Simulation summary

Crystal  Space group  Functional  Remark  Result
Ba2CaSnSe4  P2/m  r2SCAN + spin-orbit coupling  -  intrinsic charge-carrier density (n_i, 900 K) 2.9e+15 cm⁻³
Zr2SeS3  Pmn21, #31  r2SCAN + spin-orbit coupling  The undoped crystal's own electrons and holes change the coefficient by 10 μV/K or more up to 10¹⁸ per cm³ at 900 K, and the second set's often at heavier doping and lower temperature too. Those values hang on the gap, and on giving electrons and holes the same relaxation time. r2SCAN usually makes a gap too narrow. HSE06 gives these bands a gap of 1.45 eV  intrinsic charge-carrier density (n_i, 600 K) 7.6e+15 cm⁻³; intrinsic charge-carrier density (n_i, 900 K) 4.6e+17 cm⁻³
ZrCuSiAs-type LaZnAsO  P4/nmm, #129  r2SCAN + spin-orbit coupling  The undoped crystal's own electrons and holes change the coefficient by 10 μV/K or more up to 10¹⁸ per cm³ at 900 K, and the second set's often at heavier doping and lower temperature too. Those values hang on the gap, and on giving electrons and holes the same relaxation time. r2SCAN usually makes a gap too narrow. HSE06 gives these bands a gap of 1.21 eV  intrinsic charge-carrier density (n_i, 600 K) 1.5e+16 cm⁻³; intrinsic charge-carrier density (n_i, 900 K) 4e+17 cm⁻³
SrInAsO  P63mc, #186  r2SCAN + spin-orbit coupling  -  intrinsic charge-carrier density (n_i, 900 K) 6e+15 cm⁻³